Simulation summary

LAK run on Sr2FeRuO6 [Fm-3m] (remark: other calculations of this phase find no net moment) finished: total magnetic moment per formula unit = 8.00 μB
WC run on FePt4Co2Ni [P-4m2] (remark: another spin order may be lower) finished: total magnetic moment per formula unit = 8.33 μB
DFT (LDA) run on FePt [R-3m] finished: total magnetic moment per formula unit = 3.18 μB
r2SCAN+rVV10 run on Cs4HgTe2 [P3m1] finished: total magnetic moment per formula unit = 0.00 μB
r2SCAN+rVV10 run on Ba5As4 [Cmce] finished: total magnetic moment per formula unit = 0.00 μB
HSEsol run on VN [I4/mmm] finished: total magnetic moment per formula unit = 0.00 μB
r2SCAN+U run on Au5VO4 [I-4m2] finished: total magnetic moment per formula unit = 1.78 μB
hybrid DFT (HSE06) run on MgAl2SiN4 [Pc] finished: total magnetic moment per formula unit = 0.00 μB
r2SCAN+rVV10 run on Na2PdV2O7 [C2/c] finished: total magnetic moment per formula unit = 0.00 μB
DFT (r2SCAN) run on Hf12CdPbGe4C6 [P-6] finished: total magnetic moment per formula unit = 0.00 μB
DFT (r2SCAN) run on FeB2 [P6/mmm] finished: total magnetic moment per formula unit = 2.41 μB
DFT-PBEsol run on Fe2Pd6CuAg [Cm] (remark: another spin order may be lower) finished: total magnetic moment per formula unit = 7.38 μB
revPBE run on L12 Ni3Pt finished: total magnetic moment per formula unit = 2.42 μB
DFT-PBEsol run on Mn4Fe5Si3 [Imm2] (remark: another spin order may be lower) finished: total magnetic moment per formula unit = 7.63 μB
DFT (r2SCAN) run on Fe2AlSi3 [P21/c] finished: total magnetic moment per formula unit = 0.00 μB
r2SCAN+rVV10 run on Rb2NaAsBr6 [Fm-3m] finished: total magnetic moment per formula unit = 0.00 μB
DFT (r2SCAN) run on Cu3ScSe3 [R-3] finished: total magnetic moment per formula unit = 0.00 μB
r2SCAN+rVV10 run on Mg2BiN [R-3m] finished: total magnetic moment per formula unit = 0.00 μB
DFT-PBE run on CaMn5Ir2 [Amm2] (remark: another spin order may be lower) finished: total magnetic moment per formula unit = 18.99 μB
HSEsol run on Cs2PdBrCl4 [P4/mmm] finished: total magnetic moment per formula unit = 0.50 μB
DFT (r2SCAN) run on RbPdF4 [C2/c] finished: total magnetic moment per formula unit = 0.00 μB
DFT (r2SCAN) run on Tb4Hf3O12 [P-1] (remark: 4f moments left out) finished: total magnetic moment per formula unit = 0.00 μB
DFT (r2SCAN) run on Ac2Zr3O9 [P-3c1] finished: total magnetic moment per formula unit = 0.00 μB
PBE+U run on Cu3Mn2SbO6 [C2/m] finished: total magnetic moment per formula unit = 0.00 μB
r2SCAN+rVV10 run on CoNi2P [P63cm] finished: total magnetic moment per formula unit = 0.00 μB
r2SCAN+rVV10 run on Fe2SeS [P4mm] finished: total magnetic moment per formula unit = 0.00 μB
DFT (r2SCAN) run on Y2NiAl4Si2 [I4/mmm] finished: total magnetic moment per formula unit = 0.00 μB
DFT (r2SCAN) run on CoNi2Cu [R3m] finished: total magnetic moment per formula unit = 3.21 μB
PBEsol+U run on MnFeC2O6 [R-3] (remark: another spin order may be lower) finished: total magnetic moment per formula unit = 1.0 μB
DFT (r2SCAN) run on Co15Ga17 [I4/mmm] (remark: the magnetic order is undecided) finished: total magnetic moment per formula unit = 1.17 μB
DFT (r2SCAN) run on BaCd [Pm-3m] finished: total magnetic moment per formula unit = 0.00 μB
HSEsol run on SrZnO2 [Pnma] finished: total magnetic moment per formula unit = 0.00 μB